{"compound": "Y₄Fe₂Ga₅", "space_group": "P2/m", "method": "r2SCAN", "ρλ along the worst axis [×10⁻¹⁶ Ω m²]": 55.0}
{"compound": "TiPd₂", "space_group": "I4/mmm", "method": "r2SCAN", "ρλ along the worst axis [×10⁻¹⁶ Ω m²]": 22.2}
{"compound": "Ca₂Ir₃PdGe₄", "space_group": "P4̄m2", "method": "r2SCAN", "ρλ along the worst axis [×10⁻¹⁶ Ω m²]": 29.0}
{"compound": "Ca₂Rh₃GaGe₄", "space_group": "P4̄m2", "method": "r2SCAN", "ρλ along the worst axis [×10⁻¹⁶ Ω m²]": 34.0}
{"compound": "Cr₂MnGa", "space_group": "Imm2", "method": "r2SCAN", "ρλ along the worst axis [×10⁻¹⁶ Ω m²]": 63.1}
{"compound": "Sn₄SbTeSe₂", "space_group": "P2/m", "method": "r²SCAN+rVV10", "ρλ along the worst axis [×10⁻¹⁶ Ω m²]": 22.6}
{"compound": "FePt₃", "space_group": "Cmmm", "method": "r2SCAN", "ρλ along the worst axis [×10⁻¹⁶ Ω m²]": 11.3, "charge-current spin polarization P_j [%]": 23}
{"compound": "Ti₄TaCo", "space_group": "Cmmm", "method": "r2SCAN", "ρλ along the worst axis [×10⁻¹⁶ Ω m²]": 16.0, "charge-current spin polarization P_j [%]": -12}
{"compound": "Sr₆Rh₂Sn", "space_group": "Immm", "method": "r2SCAN", "ρλ along the worst axis [×10⁻¹⁶ Ω m²]": 118, "charge-current spin polarization P_j [%]": -42}
{"compound": "CoPd2", "space_group": "C2/m", "method": "r2SCAN", "ρλ along the worst axis [×10⁻¹⁶ Ω m²]": 15.1, "charge-current spin polarization P_j [%]": 48}
{"compound": "Y₆MgAl₅", "space_group": "Cmmm", "method": "r2SCAN", "ρλ along the worst axis [×10⁻¹⁶ Ω m²]": 34.5}
{"compound": "MgZrCo2", "space_group": "P4/mmm", "method": "r2SCAN", "ρλ along the worst axis [×10⁻¹⁶ Ω m²]": 36.2}
{"compound": "ScZrZn₂", "space_group": "P4/mmm", "method": "r2SCAN", "ρλ along the worst axis [×10⁻¹⁶ Ω m²]": 19.8, "charge-current spin polarization P_j [%]": -15}
{"compound": "Ga₇Al₂", "space_group": "P3̄1m", "method": "r2SCAN", "ρλ along the worst axis [×10⁻¹⁶ Ω m²]": 6.33}
{"compound": "ScMg₂Au₄Zn", "space_group": "R3̄m", "method": "r2SCAN", "ρλ along the worst axis [×10⁻¹⁶ Ω m²]": 11.6}
{"compound": "Na₂Mn₂VTe₆", "space_group": "C2/m", "method": "r²SCAN+rVV10", "ρλ along the worst axis [×10⁻¹⁶ Ω m²]": 160, "charge-current spin polarization P_j [%]": 74}
{"compound": "Hf₅Ga", "space_group": "Cmmm", "method": "r2SCAN", "ρλ along the worst axis [×10⁻¹⁶ Ω m²]": 17.3}
{"compound": "EuRh3Ge7", "space_group": "R-3c", "method": "r2SCAN", "ρλ along the worst axis [×10⁻¹⁶ Ω m²]": 64.0}
{"compound": "Ca2CuAuN", "space_group": "P21/m", "method": "r2SCAN", "ρλ along the worst axis [×10⁻¹⁶ Ω m²]": 89.8}
{"compound": "Hf₂ZrTaN", "space_group": "P4/mmm", "method": "r2SCAN", "ρλ along the worst axis [×10⁻¹⁶ Ω m²]": 12.8}
{"compound": "SrPdAl₆", "space_group": "P4/mmm", "method": "r2SCAN", "ρλ along the worst axis [×10⁻¹⁶ Ω m²]": 27.4}
{"compound": "WCrB₂", "space_group": "I4̄m2", "method": "r2SCAN", "ρλ along the worst axis [×10⁻¹⁶ Ω m²]": 36.1}
{"compound": "La₂PdAl₃", "space_group": "R3̄m", "method": "r2SCAN", "ρλ along the worst axis [×10⁻¹⁶ Ω m²]": 17.1}
{"compound": "Mg3Ni2Ir3B", "space_group": "P-62m", "method": "r2SCAN", "ρλ along the worst axis [×10⁻¹⁶ Ω m²]": 19.9, "charge-current spin polarization P_j [%]": -1}